Computed values

Task: estimate the r²SCAN+rVV10 result for AgCu2NbSe4 (space group P-42m).
Answer: field gradient Vzz (Nb) 3.97 ×10²¹ V/m², field gradient's asymmetry (Nb) 0.00, quadrupole coupling size (Nb) 30.8 MHz, highest NQR line (Nb) 5.13 MHz, field gradient Vzz (Se) -6.27 ×10²¹ V/m² and field gradient's asymmetry (Se) 0.07

Task: estimate the r2SCAN meta-GGA result for Cs2Pb2I2Cl3Br (space group Amm2).
Answer: lowest optical phonon at the zone centre (negative if imaginary) 12.48 cm⁻¹